formula, symmetry, theory, "mean surface energy of the equilibrium shape, from slabs that a learned potential relaxed and DFT didn't [J/m²]", "share of the equilibrium shape on its main form of face, from slabs that a learned potential relaxed and DFT didn't [%]", "flatness of the equilibrium shape, from slabs that a learned potential relaxed and DFT didn't", "elongation of the equilibrium shape, from slabs that a learned potential relaxed and DFT didn't", "sphericity of the equilibrium shape, from slabs that a learned potential relaxed and DFT didn't"
CaNi4O8, P63/mmc, "a learned potential, on slabs that it relaxed and DFT didn't", 1.23, 33, 1.14, 1, 0.95